Sc2PAlO6 (R3) was studied in r2SCAN, where its volume of the unit cell (hexagonal axes) equals 338.1 Å³ and its number of atoms in the cell equals 30.
ScPtSi$_{2}$ (Cmcm, no. 63) was studied in r2SCAN, where its cell volume V equals 265.3 Å³ and its number of atoms in the cell equals 16.
CsSrCO$_{3}$F (P-6m2, no. 187) was studied in r2SCAN+D3(BJ)-ATM, where its conventional cell volume equals 122.0 Å³ and its number of formula units Z equals 1.
Ti$_{2}$IrAg$_{2}$ (I4/mmm, no. 139) was studied in r2SCAN, where its volume of the conventional unit cell equals 163.2 Å³, its number of atoms in the cell equals 10 and its volume per atom equals 16.32 Å³.
MoSeTe (P6$_{3}$mc, no. 186) was studied in rev-vdW-DF2, where its conventional cell volume equals 137.6 Å³ and its number of atoms in the cell equals 6.
Within HSEsol, CaSi$_{2}$Se$_{5}$ (Cmce, no. 64) is found to have a volume of the conventional unit cell of 1777 Å³ and a number of formula units Z of 8.
Within r2SCAN+rVV10, Sn$_{2}$(BF$_{4}$)F$_{3}$ (C2/m, no. 12) is found to have a conventional cell volume (40 atoms) of 594.0 Å³.
Within r2SCAN+rVV10, CsUIrS$_{3}$ (Cmcm, no. 63) is found to have a cell volume (24 atoms) of 589.7 Å³.
Within PBEsol, CdS (R3m, no. 160) is found to have a unit cell volume (hexagonal axes) of 444.7 Å³, a number of atoms in the cell of 18 and a volume per atom of 24.70 Å³.
ScTe (P6$_{3}$/mmc, no. 194) was studied in PBEsol, where its unit cell volume (8 atoms) equals 195.3 Å³ and its volume per atom equals 24.41 Å³.
Within r2SCAN+rVV10, rock salt RbBr is found to have a cell volume of 321.0 Å³ and a number of atoms in the cell of 8.
Within r2SCAN+rVV10, KPo (P6$_{3}$/mmc, no. 194) is found to have a volume of the unit cell (4 atoms) of 176.5 Å³ and a volume per atom of 44.13 Å³.